First-principles data

- SnMoO4F2 (P21/m): r2SCAN+rVV10 cell volume 196.0 Å³, number of formula units Z 2